AMSET (r2SCAN's bands fitted to HSE06's, with spin-orbit coupling) gives ordered InSb<sub>0.5</sub>P<sub>0.5</sub> (I-42d, tetragonal) (temperature: 300, bands: hse06, carriers: electrons, doping: 19) an AMSET thermopower at n = 10¹⁹ cm⁻³ and T = 300 K of -45 uV/K, a (S²σ)_max (n-type, T = 300 K, AMSET) of 11.6 μW/(cm K²), a (S²σ)_max along the best-performing axis (n-type, T = 300 K, AMSET) of 11.9 μW/(cm K²), an AMSET peak σS² along the most favourable axis divided by σS² along the least favourable axis at equal n-type doping and 300 K of 1.0 and a peak dimensionless figure of merit for electron carriers at room temperature with an assumed phonon thermal conductivity κ<sub>ph</sub> of 0.27.
AMSET without the carriers' screening of phonons (r2SCAN's bands fitted to HSE06's, with spin-orbit coupling) gives Cu<sub>4</sub>TiSe<sub>4</sub> (P-43m, cubic) (temperature: 300, bands: hse06, carriers: electrons, doping: 19) an AMSET thermopower at n = 10¹⁹ cm⁻³ and T = 300 K of -591 uV/K, a (S²σ)_max (n-type, T = 300 K, AMSET) of 46.6 μW/(cm K²), a (S²σ)_max along the best-performing axis (n-type, T = 300 K, AMSET) of 46.6 μW/(cm K²), an AMSET peak σS² along the most favourable axis divided by σS² along the least favourable axis at equal n-type doping and 300 K of 1.0 and a peak dimensionless figure of merit for electron carriers at room temperature with an assumed phonon thermal conductivity κ<sub>ph</sub> of 0.94.